* orthorhombic KNaS [Pnma]: SCAN+rVV10 (remark: doubtful: it includes the strain energy of another functional's geometry) formation energy -1.0 eV/atom
* CrGePO [P4/nmm]: DFT (r2SCAN) nearest neighbours (Cr–O) 2.07 Å, nearest neighbours (Ge–P) 2.41 Å